First-principles data

Crystal; Symmetry; Method; Ideal switching field [MV/cm]
β-GaO(OH); -; a switching path (energies and Berry phases in r²SCAN+rVV10); 12.1
LiBiSiO5; #9; a switching path (energies and Berry phases in r²SCAN); 10.5
LiFeTi2O6; #146; a switching path (energies and Berry phases in r²SCAN+U); 21.1
layered perovskite Sr2Nb2O7; #36; a switching path (energies and Berry phases in LDA); 2.3
LiAgBr2; Pmc21; a switching path (energies and Berry phases in r²SCAN+rVV10); 51.8
Ag2GaS2Cl; #36; a switching path (energies and Berry phases in r²SCAN+rVV10); 47.2
Nb4O9I2; #44; a switching path (energies and Berry phases in r²SCAN+rVV10); 3.5